Simulation summary

formula, space group, functional, result
Pd5Pt3Si4, I-42m, TM, unit cell volume 364.0 Å³; number of atoms in the cell 24; volume per atom 15.17 Å³
KMnF3, Cmcm, r2SCAN+U, unit cell volume (20 atoms) 289.0 Å³
Cs5CuSb2, R-3m, r2SCAN+D3(BJ), "unit cell volume (hexagonal axes, Z = 3) 1043 Å³"
Th(HSO4)2(SO4), P-1, DFT-r2SCAN, unit cell volume (Z = 2) 454.0 Å³; volume per atom 12.61 Å³